Simulation summary

CrAlGa3 (R-3m) was studied in DFT-HSE06, where its conventional cell volume (hexagonal axes) equals 263.8 Å³ and its number of atoms in the cell equals 15.
AlRuLa<sub>2</sub>O<sub>6</sub> (P4/mmm) was studied in DFT (LDA), where its conventional cell volume equals 111.4 Å³ and its number of atoms in the cell equals 10.
Sn<sub>8</sub>AuAg (C222) was studied in HSE12s, where its unit-cell volume (Z = 2) equals 510.3 Å³.
NaAs<sub>3</sub>O<sub>4</sub>Cl<sub>2</sub> (P1) was studied in r2SCAN+rVV10, where its cell volume equals 330.6 Å³ and its number of formula units Z equals 2.
IrAg (P4/mmm) was studied in DFT-PBE, where its cell volume equals 32.22 Å³ and its number of atoms in the cell equals 2.
Hf3ZrO2 (Imma) was studied in DFT-PBEsol, where its unit cell volume equals 365.9 Å³ and its number of formula units Z equals 4.
NiMn<sub>2</sub>VTiZr (Cm) was studied in DFT-r2SCAN, where its cell volume V (Z = 2) equals 179.9 Å³.
Within SCAN+rVV10, IrTl2BiO8 (Cmmm) is found to have a cell volume of 323.9 Å³, a number of atoms in the cell of 24 and a volume per atom of 13.49 Å³.
Within DFT-r2SCAN, Mo<sub>3</sub>InTe<sub>3</sub> (P6<sub>3</sub>/m) is found to have a cell volume V (14 atoms) of 367.2 Å³.
TiMoGe4 (F222) was studied in DFT (LDA), where its cell volume V (24 atoms) equals 355.9 Å³.
TaTiZr<sub>2</sub>S<sub>8</sub> (P-3m1) was studied in rev-vdW-DF2, where its unit cell volume (12 atoms) equals 247.1 Å³.
Within DFT-r2SCAN, InAlAsBi (Pm) is found to have a unit cell volume of 240.5 Å³, a number of atoms in the cell of 8 and a volume per atom of 30.06 Å³.